DFT results

Q: What does r²SCAN+rVV10 give for La6PS5 (10-1) (C2/m, no. 12) (terminated by La6PS5 over La6PS5)?
A: The mean of the two principal surface stresses (tension positive) is 1.2 N/m.